Simulation summary

* AuMg5 (space group Cmcm): r2SCAN nearest neighbours (Mg–Au) 2.78 Å, nearest neighbours (Mg–Mg) 3.00 Å
* P6/mmm ZrB2(10-11) on R-3m AgInO2(01-12): r2SCAN+rVV10 (remark: this method failed a lab check: work of separation) work of separation 2.74 J/m²
* YAu3Al2 (space group Cmmm): r2SCAN shear modulus 53.5 GPa, Young's modulus 140 GPa, Poisson ratio 0.31, density 10.8 g/cm³, hydrostatic bulk modulus 124 GPa, universal anisotropy index 0.09
* ZrSc2Ca3As6 (space group C2/m): r2SCAN reflectance (450 nm) 26 %, reflectance (550 nm) 38 %, reflectance (633 nm) 38 %, reflectance (650 nm) 38 %
* Na2Be2Si3O9 (space group Pnma): r2SCAN nearest neighbours (Be–O) 1.59 Å, nearest neighbours (Si–O) 1.60 Å, nearest neighbours (Na–O) 2.48 Å
* 2D heterostructure MoS2/BiI3: r2SCAN+rVV10 with HSE06 band edges (remark: this method failed a lab check: barrier for holes) hole barrier from the lower sheet into the upper -0.581 eV
* GaAl4N5 (space group Immm), at 6 GPa: r2SCAN longest distance from Ga to its first shell of neighbours 2.068 Å, change in volume -2.095 %
* TaW (space group Fd-3m): r2SCAN logarithmic mean energy of the phonons that couple in r2SCAN 14.6 meV, London penetration depth without defects in r2SCAN 30 nm, coherence length without defects in r2SCAN 2670 nm, product of λ and the phonons' mean square energy in r2SCAN 121 meV²
* PtRuZr2Sb2 (space group I-42d), 600 K: r2SCAN frequency below which heat is carried in 100 nm grains (50%) 71 cm-1, frequency below which heat is carried in 100 nm grains (90%) 166 cm-1
* GaSe (space group P-6m2), Ga vacancy, site 2g at 0 0 0.08: HSE06 (remark: further charges may be stable) transition level above valence band (-1/-2) 1.79 eV, transition level below conduction band (-1/-2) 0.06 eV, transition level above valence band (-2/-3) 1.84 eV, transition level below conduction band (-2/-3) 0.00 eV
* Nb4Ti4Pb3Ba4O24 (space group P-43m): r2SCAN, with independent particles film's extinction coefficient k at 248 nm 1.52, film's refractive index n at 248 nm 2.82
* Re3CsSe4Br2 (space group P2_1/c): r2SCAN+rVV10 electrons per atom (filled shells, Br 4p) 5.5, band centre from the valence band top (filled shells, Br 4p) -2.13 eV
* ordered ZnSe0.125Te0.875 (space group P3m1), -1% equibiaxial strain in (10-10): GW (G0W0@r2SCAN) calculated smallest direct gap 1.845 eV
* SrTl2Se2 (space group R-3m): HSE06+D3 volume 30.2 Å³/atom
* Y2Ni2SiC (space group Immm): r2SCAN plasma frequency 3.60 eV, rms Fermi velocity 3.33 ×10⁵ m/s, resistivity times mean free path 15.1 ×10⁻¹⁶ Ω m², lowest plasma frequency 1.96 eV, highest plasma frequency 5.01 eV, resistivity times mean free path along best axis 8.29 ×10⁻¹⁶ Ω m²
* Na3Bi2USe6 (space group C2/m): r2SCAN+rVV10 electron density of states mass 1.4 m_e, effective density of conduction states at 300 K 4.2e+19 per cm³, distance to the next conduction band of its spin 0.22 eV, hole mass 43 m_e, hole density of states mass 17 m_e, effective density of valence states at 300 K 1.8e+21 per cm³